Computed values

Within DFT (r2SCAN), the (010) facet of LaMgO₆SrTa in Pc (outermost layer O, subsurface O and La) is found to have a surface energy of 1.44 J/m2.
Within r2SCAN+rVV10, the (100) facet of Ba₂S₃Zn in Pnma (outermost layer Zn, subsurface S) is found to have a surface energy of 0.75 J/m2.
Within DFT (r2SCAN), the (001) facet of CrB-type strontium monogermanide in Cmcm (outermost layer SrGe, subsurface SrGe) is found to have a surface energy of 0.56 J/m2.
Within r2SCAN+U, the (100) surface of Sr2MnGe2O7 in P-421m (ending in O over Sr) is found to have a surface energy of 1.11 J/m2.
The (0001) surface of SrBi2O6 in P-31m was studied in DFT (r2SCAN), where its surface energy equals 0.74 J/m2.
Within DFT (r2SCAN), the (110) surface of Ba2CoAuN in P4/mmm (ending in half a plane of Ba over CoAuN) is found to have a surface energy of 0.71 J/m2.
Within r2SCAN+rVV10, the (01-15) surface of PtTe8 in R-3 is found to have a surface energy of 0.37 J/m2.
Within DFT (r2SCAN), the (210) surface of V6IrGa in Pm-3 is found to have a surface energy of 2.84 J/m2.
The (101̄4) facet of ilmenite-type zinc metatitanate (outermost layer O, subsurface 2 O) was studied in DFT (r2SCAN), where its surface energy equals 0.93 J/m2.
Within DFT (r2SCAN), the (105) facet of O₂TlZr₂ in I4/mmm is found to have a surface energy of 1.16 J/m2.
Within EAM (force field), the (110) facet of Co₄CuTi₅ in P4/mmm (film thickness 8.3 Å) is found to have a surface energy of 1.68 J/m2.
Within DFT (LDA), the (010) surface of In2AlN2P in Imm2 (5.0 Å film) (remark: doubtful: it includes the strain energy of another functional's geometry) is found to have a surface energy of 0.52 J/m2.